Crystal; Space group; System; Functional; Result
intermetallic Ru2PtAl3; Cmmm, orthorhombic; under 4.5 GPa; r2SCAN; minimum optical phonon frequency ω_min at the Γ point (imaginary modes negative) 116.8 cm⁻¹
CoCN2; P63/mmc, hexagonal; (0001) plane strained biaxially by -3%, remaining dimensions unchanged; PET-OMAD-S (machine-learned potential); minimum optical phonon frequency ω_min at the Γ point (imaginary modes negative) 93.08 cm⁻¹
cadmium antimonide (CdSb2); P43212, tetragonal; -; r2SCAN+D3(BJ); minimum optical phonon frequency ω_min at the Γ point (imaginary modes negative) 21.54 cm⁻¹
titanium iridium iron germanide (TiIrFeGe); I-4m2, tetragonal; -; r2SCAN; minimum optical phonon frequency ω_min at the Γ point (imaginary modes negative) 133.5 cm⁻¹
ordered Sc2Hf0.5Ti0.5Ir3; C2/m, monoclinic; ε_biax = -0.5% in the (100) plane; r2SCAN; minimum optical phonon frequency ω_min at the Γ point (imaginary modes negative) 60.12 cm⁻¹
MgSc3Ir2; P4/mmm; -; HSE06; minimum optical phonon frequency ω_min at the Γ point (imaginary modes negative) 70.42 cm⁻¹
hafnium sulfide (HfS2); R-3m, rhombohedral; -; rVV10; "minimum optical phonon frequency ω_min at the Γ point (imaginary modes negative) 134.5 cm⁻¹; average lattice thermal conductivity at 300 K 9.284 W/(m K); in-plane (⊥ c) lattice thermal conductivity at 300 K 12.70 W/(m K); average κL at 300 K (isotopically pure) 9.327 W/(m K)"
intermetallic FeRh2Zn; P4/mmm, tetragonal; -; PBEsol; minimum optical phonon frequency ω_min at the Γ point (imaginary modes negative) 148.5 cm⁻¹
intermetallic LaCo2Ga2; I4/mmm, tetragonal; -; HSE06; minimum optical phonon frequency ω_min at the Γ point (imaginary modes negative) 99.87 cm⁻¹
KCaI2Br; P1, triclinic; ε_biax = +2% in the (001) plane; PBEsol; "minimum optical phonon frequency ω_min at the Γ point (imaginary modes negative) 31.11 cm⁻¹; mean high-frequency relative permittivity 3.124; zero-frequency electronic refractive index (directional average) 1.767"
Zr2SnS2Se4; P3m1, trigonal; -1.2% axial strain in the [11-20] direction; r2SCAN+D3(BJ); minimum optical phonon frequency ω_min at the Γ point (imaginary modes negative) 21.13 cm⁻¹
silver aluminum tin sulfide (AgAlSnS4); I-4, tetragonal; ε_biax = +0.8% in the (001) plane; r2SCAN; "minimum optical phonon frequency ω_min at the Γ point (imaginary modes negative) 57.30 cm⁻¹; mean high-frequency relative permittivity 5.612; zero-frequency electronic refractive index (directional average) 2.369; extraordinary minus ordinary refractive index -0.052"